Computed values

## Pd3Zn in Pm-3m, -1.5% (001) biaxial strain
WC results
lowest Γ-point phonon frequency excluding acoustic modes (imaginary reported as negative): 133.5 cm-1

## La3Cu3Bi4 in I-43d
phonons at Γ and the response to a field (r2SCAN) results
DC dielectric constant specified in the AMSET settings: 31.3
effective polar phonon energy: 14 meV

## Ta4BP in P4/mcc
r2SCAN results
Ta 5d partial density of states at the Fermi level per eV per Ta atom: 0.42
B 2p partial density of states at the Fermi level per eV per B atom: 0.065
P 3p partial density of states at the Fermi level per eV per P atom: 0.068

## SC16 GaAs
r2SCAN results
cell parameter a: 6.961 Å
crystal density: 5.696 g/cm³
average nearest-neighbor distance: 2.413 Å
shortest Ga–neighbor distance in the first coordination shell: 2.413 Å
first-shell Ga bond distance (max.): 2.512 Å
expt.: GaAs (F-43m): density 5.32 g/cm³ (semi-insulating)

## MgNbOsGa in F-43m
r2SCAN shifted to the HSE06 gap results
direct absorption coefficient at 589 nm: 85 per μm
theoretical maximum power conversion efficiency of a 0.5 μm thick solar cell from direct absorption: 14.8 %

## Hf2MoB6 in P6/mmm
r2SCAN results
volume scaling exponent of the magnetic moment: 2.13
hydrostatic bulk modulus: 267 GPa

## K4Pa3UTe8 in R-3m
r2SCAN+rVV10 results
magnetic moment per atom: 0.0 μB per atom

## YBiO4 in P2/c, at 600 kelvin
r2SCAN results
third-order force as a percentage of the second-order force for classical thermal displacements: 22
percentage contribution of four-phonon processes to the scattering of heat-carrying phonons: 12
wave-like tunneling share of κ_L in percent: 25

## HfZr5Al3 in P6_3/mcm
r2SCAN results
number of 5d electrons per hafnium atom in filled states: 3.0
occupied Hf 5d band center relative to the Fermi level: -1.46 eV
number of 4d electrons per zirconium atom in filled states: 3.1
occupied Zr 4d band center relative to the Fermi level: -1.43 eV
number of 3p electrons per aluminum atom in filled states: 2.4
occupied Al 3p band center relative to the Fermi level: -2.03 eV

## K3TeCl in Pnma
r2SCAN+rVV10 results
magnetic moment per atom: 0.0 μB per atom

## B2PSb in I-42d
HSE06 results
calculated minimum direct energy gap: 1.604 eV

## PtH2Cl6 in C2/c
r2SCAN+rVV10 results
phonon free energy F_ph(50 K): 70 meV/atom
phonon free energy F_ph(100 K): 65 meV/atom
phonon free energy F_ph(200 K): 46 meV/atom
phonon free energy F_ph(298 K): 18 meV/atom
phonon free energy F_ph(600 K): -107 meV/atom
phonon free energy F_ph(1000 K): -328 meV/atom